Simulation summary

When orthorhombic CuLi₃Te₂ (Ibam) is calculated with r²SCAN, the effective mass of electrons is 0.75 m₀. When MnPd3As2 (P-1) is calculated with r²SCAN, the calculated E_gap is 0.0 eV. We ran r²SCAN on monoclinic MoRh₄W (C2/m) and found that its single-crystal elastic constant C46 is 6.4 GPa. We ran r2SCAN + spin-orbit coupling on Al2MoO6 (P42/mnm) (remark: The undoped crystal's own electrons and holes change the coefficient by 10 μV/K or more up to 10¹⁸ per cm³ at 900 K, and the second set's often at heavier doping and lower temperature too. Those values hang on the gap, and on giving electrons and holes the same relaxation time. r2SCAN usually makes a gap too narrow. HSE06 gives these bands a gap of 2.21 eV) and found that its undoped Seebeck coefficient at 600 K is -180 μV K⁻¹ and its undoped Seebeck coefficient at 900 K is -84 μV K⁻¹. We ran r²SCAN on orthorhombic Ag₄InLa (Cmmm) and found that its power reflection coefficient at 589 nm is 63.31 %, its refractive index at 589 nm is 1.601, its 589 nm extinction coefficient is 3.269, its refractive index at 193 nm is 0.939 and its 193 nm extinction coefficient is 1.719. We ran HSE06 on rhombohedral HgMnSe₂(11-20) surface (R-3m) (8.4 Å thick film) and found that its calculated E_gap is 0.0 eV. When Mg2AgInS4 (Cm) is calculated with TPSS, the calculated E_gap is 0.8 eV. We ran r²SCAN on Ca2Zn (I4/mcm) and found that its imaginary part of the interband dielectric function at 0.5 eV is 58, its imaginary part of the interband dielectric function at 0.75 eV is 24, its imaginary part of the interband dielectric function at 1 eV is 31, its imaginary part of the interband dielectric function at 1.25 eV is 15, its imaginary part of the interband dielectric function at 1.5 eV is 10 and its imaginary part of the interband dielectric function at 2 eV is 3.7. We ran r2SCAN with HSE06 band edges on P vacancy in GaAlP2 (P-4m2) (in the growth that favours it most) (remark: further charges may be stable) and found that its defect formation energy of the +3 charge state for EF at the valence band edge is 1.22 eV, its defect formation energy of the +2 charge state for EF at the valence band edge is 1.50 eV, its defect formation energy of the +1 charge state for EF at the valence band edge is 1.70 eV, its defect formation energy of the 0 charge state for EF at the valence band edge is 3.17 eV, its defect formation energy of the -1 charge state for EF at the valence band edge is 4.73 eV and its defect formation energy of the -2 charge state for EF at the valence band edge is 7.13 eV. When rhombohedral Mn₃S₈Zr₃ (R-3m) is calculated with HSE06, the calculated E_gap is 0.0 eV. We ran HSE06 on rhombohedral AlGa₅InP₇ (R3m) and found that its calculated smallest direct gap is 2.076 eV and its orientationally averaged effective hole mass (harmonic average) is 0.354 m₀. When hexagonal C₃GaNb₂Ti₂ (P6₃/mmc) is calculated with r²SCAN, the imaginary part of the interband dielectric function at 3 eV is 13 and the imaginary part of the interband dielectric function at 5 eV is 11. We ran HSE06 on trigonal O₉Ta₂V₄ (P-3c1) and found that its calculated direct gap Eg^dir is 2.29 eV and its calculated Eg^SOC is 2.16 eV. When monoclinic Np₂PuRb₃S₆ (C2/m) is calculated with r2SCAN+rVV10, the shortest Pu–S distance is 2.82 Å, the shortest Np–S distance is 2.83 Å and the shortest Rb–S distance is 3.33 Å. When monoclinic Cl₃Fr₅I₂ (C2/m) is calculated with r2SCAN+rVV10, the zz component of the I electric-field-gradient tensor in its principal axis system is -0.55 ×10²¹ V/m², the EFG asymmetry (I) is 0.79, the I quadrupolar coupling constant CQ (absolute value) is 9.17 MHz and the maximum iodine nuclear quadrupole resonance (NQR) frequency is 2.51 MHz. We ran r²SCAN on cubic BiO₃Rb₃ (P2₁3) and found that its centre wavenumber of the strongest Raman band is 519 1/cm, its percentage of the total Raman spectral area in the strongest line is 32, its scattering efficiency of the strongest Raman line is 130 ×10⁻⁹ per cm per sr, its Raman scattering efficiency dS/dΩ summed over all modes is 400 ×10⁻⁹ per cm per sr and its average electronic contribution to the dielectric constant is 3.07. When rock-salt lead(II) selenide (Fm-3m) is calculated with HSE06 + spin-orbit coupling, the intrinsic S at T = 300 K (DOS scattering model) is -17 μV K⁻¹, the intrinsic S at T = 600 K (DOS scattering model) is -20 μV K⁻¹ and the intrinsic S at T = 900 K (DOS scattering model) is -27 μV K⁻¹. We ran r2SCAN+rVV10 on amorphous Si61Y39 oxynitride with 31% N (remark: a learned potential made the glass; this method failed its lab check; its conductivities tend to be low) and found that its Allen–Feldman thermal conductivity κAF at 300 K is 0.774 W m-1 K-1 and its heat diffusivity at 300 K is 0.372 mm²/s. When tetragonal P₅Sr₈Te (I-4) is calculated with r2SCAN+rVV10, the single-crystal elastic constant C11 is 87.1 GPa, the single-crystal elastic constant C12 is 20.1 GPa, the single-crystal elastic constant C13 is 19.6 GPa, the single-crystal elastic constant C33 is 93.9 GPa, the single-crystal elastic constant C44 is 21.1 GPa and the single-crystal elastic constant C66 is 18.1 GPa. We ran HSE06 on zirconium substituting for yttrium (ZrY) in hexagonal YSeF (yttrium fluoroselenide) (P-6m2) (substituted fraction x = 1/8) (remark: doubtful: the moment doesn't fit the electron count, so bands are partly filled on this k-mesh) and found that its calculated maximum gap around the Fermi energy is 1.501 eV, its calculated electronic gap between occupied and empty levels is 0.000 eV, its cell spin magnetic moment is 0.750 μ_B and its largest on-site spin moment is 0.493 μ_B. When amorphous Ta₀.₆₄Zr₀.₂₂Si₀.₁₄O₂.₃₂ is calculated with r2SCAN+rVV10 (remark: a learned potential made the glass), the mass density is 6.383 g/cm³, the Young modulus is 91.580 GPa, the average cation coordination number is 5.500, the average nearest-neighbor bond length is 1.955 Å and the energy of formation ΔEf is -3.128 eV per atom. We ran r2SCAN + spin-orbit coupling on CaZnP (C2/m) and found that its r2SCAN band gap with spin-orbit coupling is 0.96 eV. When Co7NiP4 (Pm) is calculated with r²SCAN, the volume is 11 Å3/atom. When cubic Co₇Mn (Fm-3m) is calculated with r²SCAN, the shear modulus μ is 68 GPa. We ran r²SCAN on orthorhombic Cr₃Si₄Y₂ (Cmcm) and found that its magnetic moment is 0.0 μ_B/atom. When orthorhombic As₂CdSr₂ (Cmc2₁) is calculated with G₀W₀@r2SCAN (with r2SCAN's spin-orbit coupling added), the calculated Eg^dir (G0W0+SOC) is 1.37 eV and the calculated G0W0+SOC direct–fundamental gap difference is 0.00 eV. We ran r2SCAN+U on monoclinic O₄TiV (C2/m) and found that its formation energy from the elements is -2.9 eV per atom. We ran HSE06 on triclinic C₁₆H₁₇NO₆ (P-1) and found that its calculated direct gap Eg^dir is 3.01 eV and its calculated Eg^SOC is 2.97 eV. We ran r²SCAN on triclinic Al₂Fe₃Si₃ (P-1) and found that its dE_g/dT due to thermal expansion at 300 K is -0.03 meV/K, its zero-point lattice expansion (ZPLE) contribution to the band gap ZPR is -6 meV and its implicit (lattice dilation) shift of Eg at 300 K from its static-lattice value is -12 meV. We ran MACE-MPA-0 (machine-learned potential) on rhombohedral C₂MgNa₂O₆ (R-3m) and found that its lowest zone-center optical phonon frequency (negative if imaginary) is -123.0 1/cm. We ran r²SCAN on tetragonal SiTaV (P4/nmm) and found that its mean density of states in a window of roughly ±0.2 eV centred on EF is 0.510 states/eV per atom, its shear modulus (VRH average) is 65.13 GPa, its Hill-averaged Young's modulus is 177.7 GPa, its elastic stiffness constant C11 is 260.3 GPa, its elastic stiffness constant C12 is 257.0 GPa and its elastic stiffness constant C13 is 122.4 GPa. When Sn3TeSe2 (Immm) is calculated with r2SCAN+rVV10, the shortest Sn–Se distance is 2.99 Å and the shortest Sn–Te distance is 3.06 Å.